{"compound": "Ag3PbGe4P6", "space_group": "Fmm2", "method": "HSE06", "calculated lowest direct bandgap [eV]": 0.96}
{"compound": "ZnScGaTiO6", "space_group": "P2/m", "method": "r²SCAN", "enthalpy of formation [eV atom⁻¹]": -2.80}
{"compound": "InAs–In0.25Al0.25Ga0.5Sb heterointerface, (001) orientation, at the in-plane lattice constant of Al0.625Ga0.375Sb", "method": "HSE06 with spin–orbit coupling", "conduction band step from the first layer to the second layer [eV]": 1.058, "valence band step from the second layer to the first layer [eV]": -0.498, "calculated band gap of the first layer [eV]": 0.209, "calculated band gap of the second layer [eV]": 0.770}
{"compound": "Ti4Ta2Al3C3", "space_group": "C2/c", "method": "r²SCAN", "bulk resistivity times mean free path along the axis where the product is largest [×10⁻¹⁶ Ω m²]": 21.5}
{"compound": "Pd(SO4)2", "space_group": "C2/m", "system": "absolute temperature 600 K", "method": "r2SCAN+rVV10", "heat capacity at constant volume (C_v) [MJ/(m³ K)]": 2.77}
{"compound": "AgCuHgGeS4", "space_group": "I-4", "method": "PET-MAD-S 1.6 (machine-learned potential)", "enthalpy of formation [eV atom⁻¹]": -0.36}
{"compound": "ZnNiSnF6", "space_group": "P312", "method": "r2SCAN+U", "slope of E_g versus pressure [meV/GPa]": -61.6, "calculated change in band gap per unit volumetric strain [eV]": 4.70, "calculated dE_g^dir/d ln V [eV]": 4.54, "log-log slope of magnetic moment versus volume": 0.00, "bulk modulus −V(∂P/∂V) [GPa]": 76.3}
{"compound": "Al2WO6", "space_group": "P-31m", "system": "at p = 5 GPa", "method": "B3PW91", "calculated bandgap [eV]": 4.17}
{"compound": "TiRh2Al3", "space_group": "P4/mmm", "method": "r²SCAN", "modulus of rigidity [GPa]": 95.4, "modulus of elasticity in tension [GPa]": 239, "Poisson ratio (ν)": 0.25, "ρ [g cm⁻³]": 6.51, "bulk modulus −V(∂P/∂V) [GPa]": 162, "Ranganathan–Ostoja-Starzewski anisotropy index": 0.72}
{"compound": "Cu2InGaSe3S", "space_group": "P1", "method": "rMGGAC", "electron effective mass m* [m0]": 0.14}
{"compound": "BaZr3O4F6", "space_group": "Fm-3m", "method": "r²SCAN", "average volume per atom [Å³/atom]": 12.0}
{"compound": "ZrNb3Ru4", "space_group": "Pmmm", "method": "r²SCAN", "ε_2 at 0.5 eV excluding the intraband (Drude) term": 84, "ε_2 at 0.75 eV excluding the intraband (Drude) term": 40, "ε_2 at 1 eV excluding the intraband (Drude) term": 26, "ε_2 at 1.25 eV excluding the intraband (Drude) term": 21, "ε_2 at 1.5 eV excluding the intraband (Drude) term": 20, "ε_2 at 2 eV excluding the intraband (Drude) term": 23}
{"compound": "Rb6BrCl5", "space_group": "C2/m", "method": "r2SCAN+rVV10", "average volume per atom [Å³/atom]": 35.9}
{"compound": "Ir2Si", "space_group": "Pnma", "method": "r²SCAN", "energy below which phonons contribute half of the electrical resistivity at 77 K [meV]": 13}
{"compound": "CaNiZn", "space_group": "Pnma", "method": "r²SCAN", "spectral width of the hyperbolic regime [eV]": 0.00, "mean imaginary part of the interband dielectric function from 800 to 2500 nm": 35}
{"compound": "Ti3SnO8", "space_group": "Immm", "system": "point defect V_Ti, crystallographic site 2a located at 0, 0, 0", "method": "r2SCAN with HSE06 band edges", "remark": "further charges may be stable; By its imaginary polar vibration the perfect crystal would distort at 0 K, and these numbers are for the undistorted form", "(4-/+) thermodynamic transition level above the valence band edge [eV]": 1.01, "(4-/+) thermodynamic transition level below the conduction band edge [eV]": 2.37}
{"compound": "C15H22O2", "space_group": "P21", "method": "r2SCAN+rVV10", "effective electron mass in the b direction [m0]": 2.7}
{"compound": "δ-Y2Si2O7", "space_group": "Pnma", "system": "hole carriers", "method": "r2SCAN with spin–orbit coupling", "S at carrier concentration 1e+18 cm⁻³ and T = 600 K [μV/K]": 755, "S at carrier concentration 1e+19 cm⁻³ and T = 600 K [μV/K]": 556, "S at carrier concentration 1e+20 cm⁻³ and T = 600 K [μV/K]": 358, "S at carrier concentration 1e+21 cm⁻³ and T = 600 K [μV/K]": 157}
{"compound": "MgVRhIr", "space_group": "F-43m", "method": "r²SCAN", "V 3d partial density of states at the Fermi level per eV per V atom": 2.09, "Rh 4d partial density of states at the Fermi level per eV per Rh atom": 0.74, "Ir 5d partial density of states at the Fermi level per eV per Ir atom": 0.50}
{"compound": "ScMg2Pd5", "space_group": "I4/mmm", "method": "r²SCAN", "absorption cross section per particle volume (C_abs/V) for a small sphere immersed in water, 400 to 700 nm [μm²/μm³]": 14, "absorption cross section per particle volume (C_abs/V) for a small sphere immersed in water, 700 to 1350 nm [μm²/μm³]": 6.4}
{"compound": "BaMg2Sb2O8", "space_group": "R-3", "method": "r²SCAN", "ρ [g cm⁻³]": 4.992, "average nearest-neighbour interatomic distance [Å]": 1.993, "a [Å]": 5.193, "lattice constant c [Å]": 23.82, "⟨d⟩ from the Sb site to its 4 NNs [Å]": 1.881}
{"compound": "K4Mn3F10", "space_group": "I4/mmm", "method": "r2SCAN+U", "nearest-neighbour Mn–F distance [Å]": 2.09, "nearest-neighbour K–F distance [Å]": 2.57}
{"compound": "single-layer SnS/Pd (111)", "method": "r2SCAN+rVV10", "energy per unit area to separate the interface into unrelaxed slabs [J m⁻²]": 1.963, "interlayer distance [Å]": 2.163, "WF of the contact [eV]": 5.350, "change in E_vac after adding the 2D layer [eV]": -1.226}
{"compound": "Cu (111) [Fm-3m] with a TaSi2 (10-10) [P6422] overlayer, lattice match 3", "method": "r2SCAN+rVV10", "interfacial work of separation [J m⁻²]": 3.06, "minimum interfacial distance [Å]": 2.33, "contact potential difference Φ(film) − Φ(substrate) [eV]": -1.17}